DFT results

compound  space group  theory  result
K₃FeIn₂O₆  C2/m, No. 12  r2SCAN+U  m*_h,a 3.2 mₑ; hole effective mass along [010] 5.7 mₑ; out-of-plane hole effective mass (⊥ ab) 31 mₑ
Sr₅Ti₅O₁₃  P-1, No. 2  r2SCAN+U  hole effective mass along [1−11] 0.57 mₑ; hole effective mass along [1−1−1] 1.1 mₑ